{"compound": "InNbO4(010) (P2/c)/Al2O3(01-12) (R-3c) stack", "method": "r2SCAN+rVV10", "work of separation W_sep [J m-2]": 2.34, "minimum atom–atom distance between film and substrate [Å]": 1.88, "interface dipole potential step ΔV [eV]": -0.692}